Simulation summary

compound & symmetry & case & functional & remark & result & experiment \\
\hline
monoclinic HfO₂ & No. 14 & Fᵢ–Si_Hf pair & PBE0 & some electrons of Si_Hf–F_i(-3) may be the host's own; Si_Hf–F_i can rearrange into a lower defect & ε(−3/−1) − E_v 5.62 eV & - \\
NaScNp₂O₈ & No. 65 & - & r2SCAN+U & - & magnetic moment per atom 0.0 μB per atom & - \\
Sr₆P₂NCl₃ & No. 12 & - & r2SCAN+rVV10 shifted to the HSE06 gap & - & computed excess of the optical onset over the energy gap 0.18 eV; direct absorption onset at α = 10 μm⁻¹ 2.81 eV; α at 589 nm (direct transitions only) 0.00 per μm; ideal solar cell efficiency for a 0.5 μm thick absorber with direct absorption only 12.1 % & - \\
Ca₂MnIr₄P₃ & No. 115 & - & DFT (LDA) & not the ground state; doubtful: it includes the strain energy of another functional's geometry & ΔH_f -0.7 eV per atom & - \\
CoNi2B3 & Cmcm & double counting: fixed, bands: r2scan, kelvin: 600 & r2SCAN+DMFT at 600 K with a fixed double counting, paramagnetic & - & DMFT gap in the paramagnetic phase 0.0 eV; m*/m_band (DMFT) 1.25; Sommerfeld parameter γ per f.u. in dynamical mean-field theory (DMFT) 6.3 mJ/(mol K²); largest dynamically screened local magnetic moment along a single axis in the paramagnetic phase (DMFT) 0.13 Bohr magnetons; largest equal-time local moment ⟨m_z²⟩^(1/2) from dynamical mean-field theory (DMFT) 1.39 Bohr magnetons & - \\
Sc₆SiBi₂ & No. 189 & - & DFT-r2SCAN & - & magnetic polarization J 0.22 T; degree of spin polarisation at the Fermi energy -15 % & - \\
Ni₂ZrSnO₆ & No. 146 & - & DFT-HSE06 & - & maximum absolute local magnetic moment on Ni (atomic-sphere integration) 1.70 Bohr magnetons & - \\
HfFe2B2 & I4/mmm & - & DFT-r2SCAN & - & fractional change in magnetic moment per fractional change in volume 1.20; B 230 GPa & - \\
Mn₃Co₄Si (112̄0) surface & No. 166 & - & DFT-r2SCAN & - & workfunction 4.5 eV & - \\
15R-ZnS & - & at 300 K & DFT-r2SCAN & - & median mean free path Λ of thermal energy carriers 320 nm; thermal-conductivity-weighted median phonon group velocity 2.7 km/s; median relaxation time of heat-carrying phonons 130 ps & - \\
ordered TiI₂.₅Br₀.₅ & No. 38 & - & rev-vdW-DF2+SOC & - & density of electronic states g(E) within roughly 0.4 eV on either side of the Fermi level 0.907 states/eV per atom & - \\
Nb₈SiO₂₂ & No. 5 & - & r2SCANh & - & computed direct gap E_g^dir 3.91 eV; computed E_g (with SOC) 3.62 eV; theoretical density 4.55 g/cm³; E_hull (compound itself excluded from the hull) 3 meV per atom & - \\
C₁₅H₁₀ClNOS₂ & No. 2 & - & DFT-HSE06 & - & computed direct gap E_g^dir 3.44 eV; computed E_g (with SOC) 3.39 eV & - \\
Zr₂Sn & No. 140 & spin-orbit: if heavy & the Boltzmann equation for a metal (on r2SCAN's electron-phonon coupling, with PBEsol's spin-orbit correction) & - & ρ_ph(300 K) from r2SCAN with any SOC correction 30.14 uOhm cm; phonon contribution to the resistivity at room temperature along the best-conducting axis 19.36 uOhm cm; resistivity anisotropy ρ_max/ρ_min 2.16; electronic mean free path ℓ at room temperature from r²SCAN, with any spin–orbit coupling correction included 8.3 nm; r2SCAN Drude scattering time τ of electrons at room temperature, including any SOC correction 14.8 fs; r2SCAN square-wire resistivity ρ (w = 8 nm, T = 300 K, any SOC correction included) 27.9 uOhm cm & - \\
Mg2Pt3Al & Cmmm & Li substituting for Mg (site 3 of 3), 1 in 12 & DFT-HSE06 & - & ΔE_sub 0.3 eV & - \\
Ag4Zn2Al & Cmmm & - & DFT-r2SCAN & - & maximum ρλ over the transport axes 13.4 ×10⁻¹⁶ Ω m² & - \\
La₄Ga₂P & No. 12 & - & DFT-r2SCAN & - & D(E_F) 0.78 per eV per atom & - \\
NaFeO₂ & No. 33 & - & r2SCAN+U & - & ΔH_f -1.8 eV per atom & formation enthalpy -698.3 kJ/mol (orthorhombic, 298 K) \\
Li3TeSe3Cl & R3m & - & r2SCAN+rVV10 & - & Li–Cl nearest-neighbor distance 2.29 Å; Te–Se nearest-neighbor distance 2.51 Å & - \\
ZrTaNbReS8 & Cm & - & r2SCAN+D3(BJ) & - & density of electronic states g(E) within roughly 0.4 eV on either side of the Fermi level 0.328 states/eV per atom & - \\
Sc₂Mn₃RuSi₄ & No. 21 & - & MACE-MPA-0 (machine-learned potential) & - & K_0 120 GPa & - \\
CuRhS2 & R-3m & - & r2SCAN shifted to the HSE06 gap & - & computed excess of the optical onset over the energy gap 0.57 eV; direct absorption onset at α = 10 μm⁻¹ 2.34 eV; α at 589 nm (direct transitions only) 0.00 per μm; ideal solar cell efficiency for a 0.5 μm thick absorber with direct absorption only 12.5 % & - \\
Bi2RuO5 & P21/c & - & r2SCAN shifted to the HSE06 gap & - & refractive index along the b axis at 589 nm 2.66; RI (λ = 589 nm, ⊥ ab plane) 2.76; index of refraction along a at a wavelength of 589 nm 3.47 & - \\
Ta2O3(SeO4)2 & R-3m & - & r2SCAN+rVV10 & - & energy above hull (E_hull) 37 meV per atom; cohesive energy 5.33 eV per atom; theoretical density 5.43 g/cm³; formation energy E_f calculated with spin–orbit coupling (SOC) -1.760 eV per atom & - \\
CaSn(PO₄)₂ & No. 15 & - & DFT-r2SCAN & - & maximum polar LO phonon wavenumber 1226 cm-1 & - \\
Cu₂SiSeS₂ & No. 44 & - & DFT-r2SCAN & - & mean on-site force constant Φ_ii of Cu 68 N/m; mean on-site force constant Φ_ii of Si 242 N/m; mean on-site force constant Φ_ii of Se 139 N/m; mean on-site force constant Φ_ii of S 184 N/m & - \\
TbZn₃ (101) surface & No. 62 & Zn-terminated, with Tb beneath & DFT-r2SCAN & - & workfunction 3.7 eV & - \\
GaNb₃O₉ (110) surface & No. 26 & terminated by 2 O, with Ga and O beneath, from the bulk band edges & DFT-HSE06 & - & conduction band minimum below the vacuum level 4.4 eV & - \\
PbLaGaTiO₆ & No. 146 & - & r2SCANh & - & computed bandgap energy 3.9 eV & - \\
antifluorite K₂Se & - & on the r2SCAN+rVV10 structure & G0W0 from r2SCAN, plus r2SCAN's shift by spin-orbit coupling & - & computed direct gap E_g^dir 4.09 eV & - \\
SrGa2Br6 & R3 & - & DFT-r2SCAN & - & G 3 GPa; elastic modulus (E) 7 GPa & - \\
La₂Sn & No. 62 & - & DFT-r2SCAN & - & computed bandgap energy 0.0 eV & - \\